DFT (r2SCAN) predicts that V4Ge2C (space group No. 55) has a cell volume of 179.3 Å³ and a number of atoms in the cell of 14.
rev-vdW-DF2 predicts that BiGeI (space group No. 166) has a volume of the unit cell (hexagonal axes, 18 atoms) of 644.0 Å³.
DFT (PBEsol) predicts that Zr3GeSn2 (space group No. 156) has a volume of the conventional unit cell (Z = 1) of 147.1 Å³.
DFT (r2SCAN) gives KSr3BiO6 (space group No. 167) a volume of the conventional unit cell (hexagonal axes) of 1057 Å³, a number of atoms in the cell of 66 and a volume per atom of 16.02 Å³.
SevenNet-l3i5 (machine-learned potential) predicts that ordered Ta0.5Nb0.5S4 (space group No. 89) has a unit cell volume (10 atoms) of 191.8 Å³.
hybrid DFT (HSE06) gives InTaO3 (space group No. 12) a volume of the unit cell of 700.4 Å³ and a number of atoms in the cell of 40.
DFT (PBEsol) gives Mg2ZrO4 (space group No. 12) a volume of the conventional unit cell (Z = 2) of 180.1 Å³.
r2SCAN+rVV10 predicts that Li3TlCl6 (space group No. 163) has a cell volume V (Z = 2) of 421.8 Å³.
rMS-RPBEl gives Nb3V2Cr (space group No. 65) a unit cell volume (Z = 2) of 184.1 Å³.
DFT (r2SCAN) gives CaLuPd2 (space group No. 123) a cell volume of 83.68 Å³, a number of atoms in the cell of 4 and a volume per atom of 20.92 Å³.
DFT-LDA predicts that Zr2MnZn (space group No. 123) has a conventional cell volume of 64.79 Å³, a number of atoms in the cell of 4 and a volume per atom of 16.20 Å³.
DFT (r2SCAN) predicts that Hf2TcOs (space group Fm-3m) has a unit cell volume of 273.1 Å³ and a number of atoms in the cell of 16.
DFT (r2SCAN) gives MgCd3O4 (space group Cmmm) a cell volume V of 195.1 Å³ and a number of atoms in the cell of 16.
B3LYP gives Cs2Ba3(P2O7)2 (space group No. 19) a conventional cell volume (Z = 4) of 1709 Å³.
DFT (r2SCAN) predicts that CaN2 (space group I4/mmm) has a unit cell volume (12 atoms) of 154.0 Å³.
PET-MAD-S 1.6 (machine-learned potential) predicts that Ba2Cu2HfS5 (space group No. 12) has a volume of the unit cell (20 atoms) of 444.8 Å³.
DFT (r2SCAN) gives SmPd2Ge2 (space group No. 139) a cell volume of 185.5 Å³, a number of atoms in the cell of 10 and a volume per atom of 18.55 Å³.
DFT (r2SCAN) predicts that HfAs2 (space group No. 62) has a unit-cell volume of 225.7 Å³ and a number of atoms in the cell of 12.
DFT (PBE) gives cubic antiperovskite Ca3GeO (space group Pm-3m) a volume of the unit cell of 106.2 Å³ and a number of atoms in the cell of 5.
SevenNet-0 (machine-learned potential) predicts that Ti2N2O (space group No. 36) has a unit cell volume of 329.8 Å³ and a number of atoms in the cell of 20.
DFT (r2SCAN) predicts that Nb3Mn4B7 (space group No. 63) has a unit cell volume (56 atoms) of 538.2 Å³.
DFT (PBE) predicts that Zr3Ti4N7 (space group No. 160) has a conventional cell volume (hexagonal axes) of 449.3 Å³ and a number of atoms in the cell of 42.
DFT (PBEsol) predicts that Pb2ZrTiO6 (space group No. 123) has a unit cell volume of 131.7 Å³ and a number of atoms in the cell of 10.
DFT (r2SCAN) predicts that Y4CNS2 (space group No. 164) has a volume of the unit cell of 148.2 Å³ and a number of formula units Z of 1.